Computed values

Q: What does r2SCAN+U give for Ba$_{3}$FeLaO$_{5}$ (space group #160)?
A: The unit cell volume (hexagonal axes) is 613.8 Å³ and the number of formula units Z is 3.

Task: estimate the DFT-r2SCAN result for AgCaSn (space group #187).
Answer: unit-cell volume 221.0 Å³ and number of formula units Z 3